Simulation summary

NpCeTl₂Se₄ in P2/m
functional: r2SCAN+rVV10
electron mass (along b): 6.6 m_e
electron mass (at 3° from [10−1]): 10 m_e
electron mass (at 8° from [101]): 17 m_e

Hg5Se2Te3 in R3m
functional: DFT-LDA
computed band gap: 0.00 eV

C₁₄H₁₀N₄O₆Zn in P1̄
functional: r2SCAN+rVV10
field gradient Vzz (Zn): -3.72 ×10²¹ V/m²
field gradient's asymmetry (Zn): 0.66
quadrupole coupling size (Zn): 11.0 MHz
highest NQR line (Zn): 3.08 MHz

ScPa₂B₆C₃ in P6/mmm
functional: r2SCAN meta-GGA
permittivity at 633 nm (ε1): 4.2
permittivity at 633 nm (ε2): 17

NaK₅I₆ in C2/m
functional: r2SCAN+rVV10
field gradient Vzz (Na): -0.02 ×10²¹ V/m²
field gradient's asymmetry (Na): 0.02
quadrupole coupling size (Na): 0.051 MHz
highest NQR line (Na): 0.025 MHz

AsS₂ in P2₁, at 300 K
functional: r2SCAN+rVV10
lattice thermal conductivity: 1.7 W/(m K)
isotopically pure lattice thermal conductivity: 1.7 W/(m K)
lattice thermal conductivity in 100 nm grains: 1.3 W/(m K)
lattice thermal diffusivity: 1.0 mm²/s
isochoric heat capacity: 1.64 MJ/(m³ K)
heat capacity weighted anharmonic linewidth percent of frequency: 1.7

Ba2CuSbO6 in I4/mmm, 121Sb Mössbauer spectrum
functional: r2SCAN meta-GGA
isomer shift against InSb (Sb): 7.27 mm/s
quadrupole coupling (Sb): 9.51 mm/s
field gradient Vzz (Sb): -21.7 ×10²¹ V/m²
field gradient's asymmetry (Sb): 0.00

In₂FeTi₆ in Amm2
functional: r2SCAN meta-GGA
magnetic moment: 0.00 μB per atom

MgCdZn2Se4 in R3m
functional: HSE06 hybrid DFT
computed least direct gap: 2.03 eV
computed band gap with spin-orbit coupling: 1.89 eV

CdNaBr₃ in R3̄
functional: r2SCAN+rVV10
formation energy: -1.32 eV per atom

Ag₃RbCs₂P₂ in R3̄m
functional: r2SCAN+rVV10
distance to the next valence band: 0.04 eV

Hf₃ScC₄ in P2/c
functional: r2SCAN meta-GGA
field gradient Vzz (Sc): 0.18 ×10²¹ V/m²
field gradient's asymmetry (Sc): 0.13
quadrupole coupling size (Sc): 0.945 MHz
highest NQR line (Sc): 0.202 MHz

RuIn₂LiO₆ in R3
functional: r2SCAN meta-GGA
magnetic moment: 0.00 μB per atom

MgCa₄Te₅ in R3̄m
functional: r2SCAN+rVV10
rms displacement along one axis at 298 K (Ca): 0.108 Å
rms displacement along one axis at 298 K (Mg): 0.131 Å
rms displacement along one axis at 298 K (Te): 0.101 Å

CuMgPdO4 in Imma
functional: r2SCAN+U
field gradient Vzz (Cu): -15.6 ×10²¹ V/m²
field gradient's asymmetry (Cu): 0.09
quadrupole coupling size (Cu): 82.9 MHz
highest NQR line (Cu): 41.5 MHz
field gradient Vzz (Mg): 0.28 ×10²¹ V/m²
field gradient's asymmetry (Mg): 0.09

MgGeN₂ in I4̄2d
functional: r2SCAN meta-GGA
remark: signs depend on the cell's orientation
electrons' part of the Pockels coefficient (r63): -0.74 pm/V
electrons' part of the Pockels coefficient (r41): -0.69 pm/V

PdSO₃ in P2₁/m, at 600 K
functional: r2SCAN+rVV10
frequency below which heat is carried in 100 nm grains (50%): 63 cm-1

CuPd₃La₂ in Pmm2
functional: r2SCAN meta-GGA
reflectance (450 nm): 50 %
reflectance (550 nm): 49 %
reflectance (633 nm): 45 %
reflectance (650 nm): 45 %

Tl₂GeO₃ in Cmc2₁
functional: r2SCAN meta-GGA
magnetic moment: 0.00 μB per atom

ZnCu₂Pt in P4/mmm
functional: r2SCAN meta-GGA
magnetic moment: 0.00 μB per atom

C₁₆H₁₅NO₄S in P1̄
functional: r2SCAN+rVV10 shifted to the HSE06 gap
onset of direct absorption at 1 per μm: 4.02 eV
computed onset above band gap: 0.05 eV
onset of direct absorption at 10 per μm: 4.40 eV
direct absorption at 589 nm: 0.00 per μm
efficiency of an ideal solar cell 0.5 μm thick by direct absorption: 0.0 %

Zr2Ag2Al in Cmmm
functional: r2SCAN meta-GGA
states at the Fermi level per eV per atom of its element (Zr 4d): 0.96
states at the Fermi level per eV per atom of its element (Ag 4d): 0.046
states at the Fermi level per eV per atom of its element (Al 3p): 0.13

ZnBa₂NAs in P2₁/m, Nᵢ×, 30-atom cell
functional: r2SCAN meta-GGA
largest shift of a host atom: 0.595 Å

Mn₇Ta₄Si in P3̄m1, double counting: fixed, bands: pbesol, kelvin: 600
functional: PBEsol+DMFT at 600 K with a fixed double counting, paramagnetic
paramagnet's gap by DMFT: 0.0 eV
mass enhancement by DMFT: 1.76
electronic heat capacity coefficient γ by DMFT, per formula unit: 63.9 mJ/(mol K²)
paramagnet's largest lasting local moment along one axis by DMFT: 0.81 μB
largest instantaneous local moment along one axis by DMFT: 2.16 μB